1. N2TiZn (space group I-42d, tetragonal), at 300 K: r2SCAN κ_lat 28 W/mK, lattice thermal conductivity without isotope scattering 29 W/mK, lattice thermal conductivity κL for 100 nm grains 11 W/mK, phonon thermal diffusivity Dph 11 mm²/s, constant-volume volumetric heat capacity ρc_v 2.54 MJ/(m³ K), anharmonic linewidth/frequency (heat-capacity-weighted, %) 1.1
2. AgO6SbSr2 (space group P2_1/c, monoclinic), at 300 K: r2SCAN κ_lat 4.4 W/mK, lattice thermal conductivity without isotope scattering 4.4 W/mK, lattice thermal conductivity κL for 100 nm grains 3.5 W/mK, phonon thermal diffusivity Dph 1.9 mm²/s, constant-volume volumetric heat capacity ρc_v 2.35 MJ/(m³ K), anharmonic linewidth/frequency (heat-capacity-weighted, %) 2.5
3. AsMgNi2O6 (space group P1, triclinic), at 300 K: r2SCAN+U κ_lat (a axis) 16 W/mK, lattice thermal conductivity κl in the b direction 16 W/mK, c-axis lattice thermal conductivity 15 W/mK
4. AlGaSb2 (space group P-4m2, tetragonal), at 600 K: r2SCAN+rVV10 κ_lat (a axis) 17 W/mK, lattice thermal conductivity κl in the b direction 17 W/mK, c-axis lattice thermal conductivity 16 W/mK
5. FeMgO4Rh (space group P4_122, tetragonal), at 600 K: r2SCAN+U κ_lat (a axis) 14 W/mK, lattice thermal conductivity κl in the b direction 14 W/mK, c-axis lattice thermal conductivity 15 W/mK
6. Mg3O16V8Zn (space group C2, monoclinic), at 600 K: r2SCAN+U κ_lat (a axis) 11 W/mK, lattice thermal conductivity κl in the b direction 11 W/mK, c-axis lattice thermal conductivity 11 W/mK
7. GeO6ScTa (space group P4_2nm, tetragonal), at 300 K: r2SCAN κ_lat (a axis) 11 W/mK, lattice thermal conductivity κl in the b direction 11 W/mK, c-axis lattice thermal conductivity 9.3 W/mK
8. LaS3Sc (space group Pnma, orthorhombic), at 600 K: r2SCAN κ_lat 1.3 W/mK, lattice thermal conductivity without isotope scattering 1.4 W/mK, lattice thermal conductivity κL for 100 nm grains 1.2 W/mK, phonon thermal diffusivity Dph 0.76 mm²/s, constant-volume volumetric heat capacity ρc_v 1.77 MJ/(m³ K), anharmonic linewidth/frequency (heat-capacity-weighted, %) 4.8